DFT results

LaRhAsN (#129); r2SCAN; 5d-projected electron count per La site in the occupied bands: 1.7; lanthanum 5d band centre (filled states only, Fermi level at zero): -3.55 eV; 4f-projected electron count per La site in the occupied bands: 0.2; lanthanum 4f band centre (filled states only, Fermi level at zero): -2.64 eV; 4d-projected electron count per Rh site in the occupied bands: 8.4; rhodium 4d band centre (filled states only, Fermi level at zero): -3.53 eV
MgCoRuGe (#216); r2SCAN; 3d-projected electron count per Co site in the occupied bands: 8.0; cobalt 3d band centre (filled states only, Fermi level at zero): -1.60 eV; 4d-projected electron count per Ru site in the occupied bands: 7.8; ruthenium 4d band centre (filled states only, Fermi level at zero): -2.21 eV; 4s-projected electron count per Ge site in the occupied bands: 1.4; germanium 4s band centre (filled states only, Fermi level at zero): -9.74 eV
Sr₂CuAu₆Sn (#12); r2SCAN; 3d-projected electron count per Cu site in the occupied bands: 9.8; copper 3d band centre (filled states only, Fermi level at zero): -2.59 eV; 5d-projected electron count per Au site in the occupied bands: 9.8; gold 5d band centre (filled states only, Fermi level at zero): -4.60 eV; 5s-projected electron count per Sn site in the occupied bands: 1.6; tin 5s band centre (filled states only, Fermi level at zero): -7.65 eV
TiRuIrGa (#216); r2SCAN; 3d-projected electron count per Ti site in the occupied bands: 2.7; DOS-weighted average of E − E_VBM over occupied Ti 3d states: -3.47 eV; 4d-projected electron count per Ru site in the occupied bands: 7.4; DOS-weighted average of E − E_VBM over occupied Ru 4d states: -3.17 eV; 5d-projected electron count per Ir site in the occupied bands: 8.0; DOS-weighted average of E − E_VBM over occupied Ir 5d states: -4.07 eV
Zr₃InN (#12); r2SCAN; 4d-projected electron count per Zr site in the occupied bands: 2.8; zirconium 4d band centre (filled states only, Fermi level at zero): -2.05 eV; 5s-projected electron count per In site in the occupied bands: 1.1; indium 5s band centre (filled states only, Fermi level at zero): -6.05 eV; 5p-projected electron count per In site in the occupied bands: 2.4; indium 5p band centre (filled states only, Fermi level at zero): -2.34 eV
K3Na2CuF9 (P21/m); r2SCAN; 3p-projected electron count per K site in the occupied bands: 6.0; potassium 3p band centre (filled states only, Fermi level at zero): -10.09 eV; 3d-projected electron count per Cu site in the occupied bands: 8.7; copper 3d band centre (filled states only, Fermi level at zero): -3.23 eV; 2p-projected electron count per F site in the occupied bands: 5.7; fluorine 2p band centre (filled states only, Fermi level at zero): -1.70 eV
Cs₃CuF₇ (#127); r2SCAN; 5p-projected electron count per Cs site in the occupied bands: 5.9; cesium 5p band centre (filled states only, Fermi level at zero): -5.11 eV; 3d-projected electron count per Cu site in the occupied bands: 8.6; copper 3d band centre (filled states only, Fermi level at zero): -4.42 eV; 2p-projected electron count per F site in the occupied bands: 5.6; fluorine 2p band centre (filled states only, Fermi level at zero): -2.09 eV
Ca₂RhHfO₆ (#14); r2SCAN; 4d-projected electron count per Rh site in the occupied bands: 6.9; rhodium 4d band centre (filled states only, Fermi level at zero): -3.44 eV; 5d-projected electron count per Hf site in the occupied bands: 1.8; hafnium 5d band centre (filled states only, Fermi level at zero): -4.21 eV; 2p-projected electron count per O site in the occupied bands: 5.1; oxygen 2p band centre (filled states only, Fermi level at zero): -3.35 eV
ScMgGaAl (#47); r2SCAN; 3d-projected electron count per Sc site in the occupied bands: 2.1; scandium 3d band centre (filled states only, Fermi level at zero): -1.65 eV; 4s-projected electron count per Ga site in the occupied bands: 1.3; gallium 4s band centre (filled states only, Fermi level at zero): -6.45 eV; 4p-projected electron count per Ga site in the occupied bands: 2.7; gallium 4p band centre (filled states only, Fermi level at zero): -2.72 eV
Y2Rh3PtGa4 (P-4m2); r2SCAN; 4d-projected electron count per Y site in the occupied bands: 1.8; yttrium 4d band centre (filled states only, Fermi level at zero): -2.75 eV; 4d-projected electron count per Rh site in the occupied bands: 8.4; rhodium 4d band centre (filled states only, Fermi level at zero): -2.64 eV; 5d-projected electron count per Pt site in the occupied bands: 8.9; platinum 5d band centre (filled states only, Fermi level at zero): -3.90 eV
LiNpSn₂Br₈ (#10); r²SCAN+U; 6d-projected electron count per Np site in the occupied bands: 1.7; 5f-projected electron count per Np site in the occupied bands: 4.2; DOS-weighted average of E − E_VBM over occupied Np 5f states: -0.54 eV; 5s-projected electron count per Sn site in the occupied bands: 2.0; DOS-weighted average of E − E_VBM over occupied Sn 5s states: -5.31 eV; 5p-projected electron count per Sn site in the occupied bands: 1.4
Y2ScIn9 (P4/mmm); r2SCAN; 4d-projected electron count per Y site in the occupied bands: 2.4; yttrium 4d band centre (filled states only, Fermi level at zero): -2.24 eV; 3d-projected electron count per Sc site in the occupied bands: 2.0; scandium 3d band centre (filled states only, Fermi level at zero): -1.69 eV; 5s-projected electron count per In site in the occupied bands: 1.1; indium 5s band centre (filled states only, Fermi level at zero): -5.57 eV